First-principles data

Crystal  System  Functional  Remark  Migration barrier (within the (0 0 1) plane) [eV]
BN  Mg migration by the interstitial mechanism, hexagonal, charge +2  r2SCAN  this method missed its lab check  0.84